First-principles data

## Ag6GeO8S (I41/amd)
r2SCAN, harmonic results
highest r2SCAN phonon frequency: 1086 cm⁻¹
ω_min at cell-doubling q-points (r2SCAN, negative if imaginary): 32 cm⁻¹
upper edge divided by lower edge of the lowest-frequency gap in the r2SCAN phonon spectrum (set to 1 without a gap): 1.04
volumetric heat capacity at 298 K in the harmonic approximation (r2SCAN): 2.334 MJ/(m³·K)

## CuRu5V3Ge (R-3m)
r2SCAN, harmonic results
highest r2SCAN phonon frequency: 340 cm⁻¹
ω_min at cell-doubling q-points (r2SCAN, negative if imaginary): 31 cm⁻¹
upper edge divided by lower edge of the lowest-frequency gap in the r2SCAN phonon spectrum (set to 1 without a gap): 1
1D u_rms(Ge) at 0 K (r2SCAN): 0.0361 angstrom
average vibrational frequency of Ge (r2SCAN): 199 cm⁻¹
⟨F⟩_Ge (r²SCAN): 184 N/m